Simulation summary

[r2SCAN with spin–orbit coupling] Mg4HgS5 (R3m, rhombohedral), mobile electrons: peak relaxation-time-normalized power factor at 300 K = 2.5 ×10¹⁰ W/(m K² s), peak relaxation-time-normalized power factor at 600 K = 5.7 ×10¹⁰ W/(m K² s), peak relaxation-time-normalized power factor at 900 K = 8.5 ×10¹⁰ W/(m K² s)
[r²SCAN] KTlIrF6 (P-31c): first-neighbor distance r(Ir–F) = 1.95 Å, first-neighbor distance r(K–F) = 2.69 Å, first-neighbor distance r(Tl–F) = 2.75 Å
[r²SCAN] Ta2V3P2 (C2/m, monoclinic): first-neighbor distance r(V–P) = 2.35 Å, first-neighbor distance r(Ta–P) = 2.55 Å
[GGA-PBEsol] Hf2CrAg (P4/mmm, tetragonal): lowest zone-center optical phonon frequency (negative if imaginary) = 78.45 cm-1
[r2SCAN+rVV10] Rb3AsBr6 (P21/c, monoclinic): energy separation between the two highest valence bands = 0.00 eV
[r²SCAN] CaCuScTeS2 (Cmcm): E_f = -1.58 eV/atom
[r²SCAN] SrZnAs2O7 (P21/c, monoclinic): first moment of the normalized strontium partial phonon density of states = 126 cm-1, first moment of the normalized zinc partial phonon density of states = 176 cm-1, first moment of the normalized arsenic partial phonon density of states = 328 cm-1, first moment of the normalized oxygen partial phonon density of states = 461 cm-1
[WC] KAuCl4 (P21/c, monoclinic): electron band mass = 0.91 mₑ
[r²SCAN] YFe12B6 (R-3m): volume per atom = 10.4 Å³ per atom
[HSE] AgCuAl2Te4 (I-4, tetragonal): calculated minimum direct energy gap = 2.10 eV, volumetric mass density = 5.23 g/cm^3, E_hull (compound itself excluded from the hull) = 6 meV atom⁻¹
[r²SCAN] Y4Ag3Al (Pmm2, orthorhombic): principal EFG component V_zz at the Al site = 2.35 ×10²¹ V/m², η_Q(Al) = 0.17, Al quadrupolar coupling constant C_Q (absolute value) = 8.33 MHz, highest Al NQR frequency = 2.48 MHz
[DFT-LDA] RuIrO4 (I41md, tetragonal), (110)-oriented surface, film 4.5 angstroms in thickness: work function = 5.88 eV
[HSE06 with r2SCAN's spin-orbit shift] PtSeS/Mo0.75W0.25Te2 van der Waals heterostructure: calculated energy gap of Mo0.75W0.25Te2 = 1.33 eV, calculated energy gap of PtSeS = 2.11 eV
[r2SCAN+DMFT at 600 K with a fixed double counting, paramagnetic, with an assumed rate for phonons] hexagonal Laves phase TaFe2 (remark: with mostly assumed scattering): DMFT resistivity at 600 K = 83 micro-ohm cm
[r2SCAN with HSE06 band edges] Ca3InP3 (Pnma, orthorhombic), Li-on-Ca substitution, 4c site at fractional coordinates (0.27, 0.25, 0.29), growth optimized for forming this defect (remark: further charges may be stable): formation energy at the VBM for charge state 0 = 1.17 eV, formation energy at the VBM for charge state -1 = 1.30 eV
[r2SCAN+rVV10] RbAgZrSe2S (P21/m, monoclinic): principal EFG component V_zz at the Rb site = 2.65 ×10²¹ V/m², η_Q(Rb) = 0.88, Rb quadrupolar coupling constant C_Q (absolute value) = 8.55 MHz, highest Rb NQR frequency = 4.80 MHz, principal EFG component V_zz at the Ag site = -1.26 ×10²¹ V/m², η_Q(Ag) = 0.40
[GGA-PBEsol] Li2KICl2 (I-42m, tetragonal) (remark: without LO-TO splitting): highest-frequency Γ mode without LO–TO splitting = 382 cm-1
[HSE12] Hf2GaAl3 (R-3m, rhombohedral), Sc-on-Hf substitution, site fraction 1/8: electronic DOS in a window of about ±0.4 eV centered on the Fermi energy = 0.255 states/eV per atom
[r2SCAN+rVV10] SrLaAuS3 (P21/m, monoclinic): Bader volume averaged over Sr sites = 18.8 Å3, Bader volume averaged over La sites = 20.7 Å3, Bader volume averaged over Au sites = 21.7 Å3, Bader volume averaged over S sites = 29.5 Å3
[r²SCAN] Cu3Au-type Mn3Sb: vibrational free energy at 50 K = 27 meV atom⁻¹, vibrational free energy at 100 K = 23 meV atom⁻¹, vibrational free energy at 200 K = 2 meV atom⁻¹, vibrational free energy at 298 K = -30 meV atom⁻¹, vibrational free energy at 600 K = -171 meV atom⁻¹, vibrational free energy at 1000 K = -418 meV atom⁻¹
[r²SCAN] Ni5Ir (P-62m, hexagonal): unsigned on-site spin magnetic moment (Ir, w/ SOC) = 0.79 μB, total m_s (with SOC) = 4.49 μB per formula unit
[r2SCAN+rVV10] ZnC4N6 (Pnma, orthorhombic): principal EFG component V_zz at the Zn site = -0.81 ×10²¹ V/m², η_Q(Zn) = 0.38, Zn quadrupolar coupling constant C_Q (absolute value) = 2.39 MHz, highest Zn NQR frequency = 0.698 MHz
[GGA-PBEsol] Nb5Al (Cmmm): electronic DOS in a window of about ±0.2 eV centered on the Fermi energy = 0.882 states/eV per atom, Hill-averaged shear modulus G_H = 52.50 GPa, modulus of elasticity (Hill average) = 142.9 GPa, direction-averaged Drude plasma frequency = 4.724 eV, ρ_0λ averaged over transport directions = 9.543 10⁻¹⁶ Ω m², Poisson's ratio (Voigt–Reuss–Hill average) = 0.361
[r2SCAN+rVV10] trigonal Te (P3121, trigonal): mean on-site interatomic force constant (IFC) for Te = 69 N/m